Computed values

According to r2SCAN+rVV10, harmonic, at constant volume, cubic AsTe (Fm3̄m) has a harmonic heat capacity at 298 K by r2SCAN of 49.0 J/(mol K).